First-principles data

Task: estimate the r²SCAN result for the manganese gallium selenide MnGaSe3 (space group Pnma) (for T = 300 K).
Answer: median group velocity of heat-carrying phonons along the direction of lowest thermal conductivity 1.7 km/s and κ-weighted median phonon lifetime for transport along the least conductive direction 79 ps

Task: estimate the r²SCAN result for NaHgPO4 (space group Cmcm) (for T = 300 K).
Answer: median group velocity of heat-carrying phonons along the direction of lowest thermal conductivity 1.4 km/s and κ-weighted median phonon lifetime for transport along the least conductive direction 7.1 ps

Q: What does r²SCAN give for ordered Mg0.5Hg0.5S (space group R3m) (for T = 300 K)?
A: The median group velocity of heat-carrying phonons along the direction of lowest thermal conductivity is 1.5 km/s and the κ-weighted median phonon lifetime for transport along the least conductive direction is 60 ps.

Task: estimate the r2SCAN+rVV10 result for Rb2TeSe4 (space group C2/m) (for T = 300 K).
Answer: median group speed of heat-carrying modes in the direction of best heat conduction 1.2 km/s and median τph (heat carriers, highest-κ direction) 5.0 ps

Q: What does r2SCAN+rVV10 give for ZnSnSbAs (space group R3m) (for T = 600 K)?
A: The median group speed of heat-carrying modes in the direction of best heat conduction is 1.5 km/s and the median τph (heat carriers, highest-κ direction) is 30 ps.

Task: estimate the r2SCAN+rVV10 result for the calcium magnesium copper antimonide Ca3Mg2Cu2Sb4 (space group P-3m1) (for T = 300 K).
Answer: median group speed of heat-carrying modes in the direction of best heat conduction 1.7 km/s and median τph (heat carriers, highest-κ direction) 9.7 ps

Q: What does r²SCAN give for RbNaTiO3 (space group C2/c) (at 600 K)?
A: The median group velocity of heat-carrying phonons along the direction of lowest thermal conductivity is 2.2 km/s and the κ-weighted median phonon lifetime for transport along the least conductive direction is 2.9 ps.

Task: estimate the r²SCAN result for Lu2(CN2)3 (space group R-3c) (at 300 K).
Answer: κ-weighted median phonon speed 2.0 km/s

Task: estimate the r²SCAN result for CaLaO(BO3) (space group Pnma) (for T = 300 K).
Answer: median group velocity of heat-carrying phonons along the direction of lowest thermal conductivity 2.2 km/s

Task: estimate the r²SCAN result for Ba3Si2B6O16 (space group P-1) (for T = 300 K).
Answer: median group speed of heat-carrying modes in the direction of best heat conduction 2.3 km/s and median τph (heat carriers, highest-κ direction) 4.9 ps

Task: estimate the r²SCAN result for Pr3WO6Cl3 (space group P63/m) (for T = 600 K).
Answer: median group speed of heat-carrying modes in the direction of best heat conduction 2.1 km/s and median τph (heat carriers, highest-κ direction) 2.7 ps

Q: What does r2SCAN+rVV10 give for PbSb2Te4 (space group R-3m) (at 300 K)?
A: The median group velocity of heat-carrying phonons along the direction of lowest thermal conductivity is 0.92 km/s and the κ-weighted median phonon lifetime for transport along the least conductive direction is 32 ps.

Task: estimate the r2SCAN+rVV10 result for As2Te5 (space group C2/m) (for T = 600 K).
Answer: median group speed of heat-carrying modes in the direction of best heat conduction 1.4 km/s and median τph (heat carriers, highest-κ direction) 2.8 ps

Q: What does r2SCAN+rVV10 give for the manganese titanium telluride Mn2TiTe6 (space group C2/m) (for T = 300 K)?
A: The median group speed of heat-carrying modes in the direction of best heat conduction is 1.3 km/s and the median τph (heat carriers, highest-κ direction) is 14 ps.

Q: What does r²SCAN give for SrB2S4 (space group Cccm) (for T = 300 K)?
A: The median group speed of heat-carrying modes in the direction of best heat conduction is 4.4 km/s and the median τph (heat carriers, highest-κ direction) is 4.8 ps.

Q: What does r2SCAN+rVV10 give for the chromium tungsten sulfide CrW3S8 (space group P-6m2) (for T = 300 K)?
A: The median group speed of heat-carrying modes in the direction of best heat conduction is 2.7 km/s and the median τph (heat carriers, highest-κ direction) is 61 ps.

Q: What does r2SCAN+rVV10 give for orthorhombic SnSe (space group Pnma) (for T = 300 K)?
A: The median group speed of heat-carrying modes in the direction of best heat conduction is 1.2 km/s and the median τph (heat carriers, highest-κ direction) is 9.2 ps.

Q: What does r2SCAN+rVV10 give for 4H-SnSe2 (for T = 600 K)?
A: The median group velocity of heat-carrying phonons along the direction of lowest thermal conductivity is 1.2 km/s and the κ-weighted median phonon lifetime for transport along the least conductive direction is 35 ps.

Q: What does r²SCAN give for Cu2ZrTe2S (space group C2/m) (at 300 K)?
A: The median group speed of heat-carrying modes in the direction of best heat conduction is 1.5 km/s and the median τph (heat carriers, highest-κ direction) is 20 ps.

Q: What does r²SCAN give for DyBi2O4Cl (space group P4/mmm) (for T = 600 K)?
A: The median group velocity of heat-carrying phonons along the direction of lowest thermal conductivity is 1.4 km/s and the κ-weighted median phonon lifetime for transport along the least conductive direction is 11 ps.

Q: What does r²SCAN give for Sc2(HPO3)3 (space group P63/m) (for T = 300 K)?
A: The κ-weighted median phonon speed is 2.6 km/s.

Task: estimate the r²SCAN result for MoPt2-type VPt2 (space group Immm) (at 600 K).
Answer: median group velocity of heat-carrying phonons along the direction of lowest thermal conductivity 1.7 km/s and κ-weighted median phonon lifetime for transport along the least conductive direction 5.5 ps

Task: estimate the r2SCAN+rVV10 result for α-PtO2 (space group P-3m1) (for T = 300 K).
Answer: median group velocity of heat-carrying phonons along the direction of lowest thermal conductivity 0.87 km/s and κ-weighted median phonon lifetime for transport along the least conductive direction 64 ps

Task: estimate the r2SCAN+rVV10 result for Ag2MgP2S6 (space group C2/c) (at 300 K).
Answer: median group velocity of heat-carrying phonons along the direction of lowest thermal conductivity 1.3 km/s and κ-weighted median phonon lifetime for transport along the least conductive direction 9.6 ps